DFT results

formula, symmetry, method, result
La4 Mn3 O12, No. 12, r2SCAN, unit-cell volume (Z = 2) 453.3 Å³
MoCoIr2, P4/mmm, MACE-MPA-0 (machine-learned potential), volume of the unit cell (4 atoms) 54.98 Å³
C3 O1 Ti4, No. 166, r2SCAN+D3(BJ)-ATM, cell volume V (hexagonal axes) 240.8 Å³; number of formula units Z 3
In4 S3, No. 12, r2SCAN, unit cell volume (Z = 8) 1512 Å³
Sn2 Te1, No. 194, r2SCAN+SOC, unit cell volume (Z = 2) 180.9 Å³
Ruddlesden-Popper Ca4Mn3O10, -, r2SCAN+U, unit-cell volume 737.8 Å³; number of atoms in the cell 68
SrMoO4, C2/m, r2SCAN, cell volume 910.6 Å³; number of atoms in the cell 48
Br6 Na2 Pu1 Tl1, No. 146, r2SCAN+rVV10, "unit cell volume (hexagonal axes, Z = 3) 989.1 Å³; volume per atom 32.97 Å³"
S1 Te8, No. 5, r2SCAN+rVV10, unit cell volume 601.2 Å³; number of formula units Z 2; volume per atom 33.40 Å³
NaGeP, P3m1, r2SCAN, volume of the unit cell (3 atoms) 64.91 Å³
Sr2AuN, Cmcm, r2SCAN, cell volume (16 atoms) 375.4 Å³; volume per atom 23.46 Å³
CdSnHg2S4, P4/mmm, SevenNet-l3i5 (machine-learned potential), conventional cell volume 177.9 Å³; number of atoms in the cell 8